DFT results

tetragonal Mn$_3$Ga (001)/zinc-blende ZnTe (100) interface by r2SCAN+rVV10 → shortest interatomic distance across the interface 2.62 angstrom, interface dipole potential step ΔV -1.48 eV
hexagonal LaGa$_2$ (10$\bar{1}$1)/orthorhombic Sb$_2$Se$_3$ (100) interface by r2SCAN+rVV10 → shortest interatomic distance across the interface 2.41 angstrom, interface dipole potential step ΔV -0.71 eV
α-AlAsO$_4$ (0001)/trigonal AlPO$_4$ (0001) interface by r2SCAN+rVV10 → shortest interatomic distance across the interface 1.73 angstrom
Fm-3m PtSn2(111) on I41md NbP(001) by r2SCAN+rVV10 → shortest interatomic distance across the interface 2.74 angstrom
tetragonal Mo$_2$B (001)/cubic GaP (100) interface by r2SCAN+rVV10 → shortest interatomic distance across the interface 2.42 angstrom, interface dipole potential step ΔV -1.04 eV
tetragonal NbP (001)/cubic ZrMo$_2$ (100) interface by r2SCAN+rVV10 → shortest interatomic distance across the interface 2.51 angstrom
cubic TiN (100)/tetragonal FeF$_2$ (110) interface by r2SCAN+rVV10 → shortest interatomic distance across the interface 2.04 angstrom, interface dipole potential step ΔV -1.87 eV
rhombohedral Bi (0001)/hexagonal BN (0001) interface by r2SCAN+rVV10 → shortest interatomic distance across the interface 3.60 angstrom, interface dipole potential step ΔV 0.320 eV
Fm-3m CdO(100) on P41212 SiO2(100) by r2SCAN+rVV10 → shortest interatomic distance across the interface 1.64 angstrom
monoclinic TaSb$_2$ (10$\bar{1}$)/cubic Rb$_2$S (111) interface by r2SCAN+rVV10 → shortest interatomic distance across the interface 2.54 angstrom, interface dipole potential step ΔV 2.63 eV
Fm-3m Pt(111) on P63/mmc WS2(0001) by r2SCAN+rVV10 → shortest interatomic distance across the interface 2.47 angstrom, interface dipole potential step ΔV 0.988 eV
fcc Cu (100)/orthorhombic SrCO$_3$ (101) interface by r2SCAN+rVV10 → shortest interatomic distance across the interface 2.12 angstrom, interface dipole potential step ΔV 1.45 eV
Pm-3m LuPd(110) on C2/m Lu2Si2O7(010), fit 4 by r2SCAN+rVV10 → shortest interatomic distance across the interface 2.07 angstrom, interface dipole potential step ΔV 1.86 eV
P3121 GeO2(10-11) on P42/nmc HfO2(100) by r2SCAN+rVV10 → shortest interatomic distance across the interface 1.75 angstrom, interface dipole potential step ΔV 1.24 eV
cubic LaMg$_2$ (111)/tetragonal ZnCN$_2$ (110) interface by r2SCAN+rVV10 → shortest interatomic distance across the interface 2.36 angstrom, interface dipole potential step ΔV -1.14 eV
hexagonal MnBi (10$\bar{1}$0)/rhombohedral Al$_4$C$_3$ (0001) interface by r2SCAN+rVV10 → shortest interatomic distance across the interface 3.04 angstrom, interface dipole potential step ΔV 0.437 eV
Pm-3m TmIn3(100) on I41md NbAs(001) by r2SCAN+rVV10 → shortest interatomic distance across the interface 2.92 angstrom
rhombohedral Ti$_8$C$_5$ (01$\bar{1}$2)/tetragonal TiAl$_3$ (001) interface by r2SCAN+rVV10 → shortest interatomic distance across the interface 2.12 angstrom
I4mm Pb2ZrTiO6(110) [perovskite (100)] on Pm-3m PbTiO3(110) by r2SCAN+rVV10 → shortest interatomic distance across the interface 1.95 angstrom, interface dipole potential step ΔV 0.0430 eV
hexagonal SrPd$_5$ (10$\bar{1}$0)/orthorhombic CaZrO$_3$ (010) interface by r2SCAN+rVV10 → shortest interatomic distance across the interface 2.42 angstrom, interface dipole potential step ΔV -0.09 eV
Pnnm Pd2B(110) on P-421m BaSe3(100) by r2SCAN+rVV10 → shortest interatomic distance across the interface 1.98 angstrom, interface dipole potential step ΔV -0.35 eV
bcc Ta (110)/rhombohedral KTbS$_2$ (10$\bar{1}$4) interface by r2SCAN+rVV10 → shortest interatomic distance across the interface 2.52 angstrom, interface dipole potential step ΔV 2.19 eV
hexagonal TaSi$_2$ (10$\bar{1}$0)/tetragonal Zr$_3$GeO$_8$ (101) interface by r2SCAN+rVV10 → shortest interatomic distance across the interface 1.76 angstrom, interface dipole potential step ΔV 0.95 eV
body-centered tetragonal In (110)/trigonal CaMg$_2$Bi$_2$ (0001) interface by r2SCAN+rVV10 → shortest interatomic distance across the interface 2.88 angstrom